rubidium scandium double tungstate (P-3m1)
functional: hybrid DFT (HSE06)
volume of the unit cell (12 atoms): 229.4 Å³

DyWB4 (Pbam)
functional: DFT (r2SCAN)
unit cell volume: 253.4 Å³
number of formula units Z: 4

CdMg2SO2 (Cm)
functional: DFT-PBEsol
cell volume V: 377.6 Å³
number of atoms in the cell: 24

RbPd2P2 (I4/mmm)
functional: DFT-PBE
unit-cell volume: 234.4 Å³
number of formula units Z: 2
volume per atom: 23.44 Å³

Ga4PAs2Sb (I-4)
functional: DFT-PBEsol
unit-cell volume: 373.2 Å³
number of formula units Z: 2

iron monoboride (I4_1/amd)
functional: DFT-PBE
unit cell volume (Z = 8): 128.3 Å³

gamma-tellurium(IV) oxide
functional: DFT (r2SCAN)
unit cell volume (Z = 4): 190.1 Å³

Y3MnO (P4/mbm)
functional: DFT-PBEsol
volume of the conventional unit cell (10 atoms): 201.0 Å³

LaYAl2O6 (P4/mmm)
functional: r2SCAN+D3(BJ)-ATM
volume of the unit cell: 103.6 Å³
number of formula units Z: 1

Ge2SO3 (Cm)
functional: r2SCAN+rVV10
volume of the conventional unit cell (24 atoms): 324.3 Å³
volume per atom: 13.51 Å³

MgAl (Pmmm)
functional: PET-MAD-S 1.6 (machine-learned potential)
volume of the conventional unit cell: 37.54 Å³
number of atoms in the cell: 2

Cd2Zn2S3Se (P3m1)
functional: Stillinger-Weber (force field)
volume of the unit cell: 184.6 Å³
number of formula units Z: 1

PbYBiZrO6 (P1)
functional: r2SCAN+rVV10
cell volume (Z = 2): 303.8 Å³
volume per atom: 15.19 Å³

Ag2Ga2GeO6 (C2/m)
functional: DFT-PBEsol
conventional cell volume (Z = 2): 278.6 Å³

CaMgIn (P-62m)
functional: PET-OMAD-S (machine-learned potential)
conventional cell volume (9 atoms): 239.5 Å³

MgGeNP (P3m1)
functional: MACE-MPA-0 (machine-learned potential)
unit-cell volume: 66.99 Å³
number of atoms in the cell: 4